A Sb-for-Sn substitution in K$_3$Na$_2$SnP$_3$ in No. 64 (at the allowed chemical potentials that minimize its formation energy) was studied in r2SCAN+rVV10 with HSE06 band edges, where its formation energy ΔE$_f$ with the Fermi level at the center of the bandgap equals 1.09 eV.
A F-for-S substitution in Ag$_{10}$Si$_3$S$_{11}$ in No. 2 (Wyckoff position 2i (0.28, 0.16, 0.61), at the chemical potential limit that most favours the defect) was studied in r2SCAN with HSE06 band edges, where its formation energy ΔE$_f$ with the Fermi level at the center of the bandgap equals 1.02 eV.